crystal & space group & theory & unit cell volume [Å³] & number of atoms in the cell \\
\hline
ScV2Ga4 & I4/mmm & DFT (PBEsol) & 210.6 & 14 \\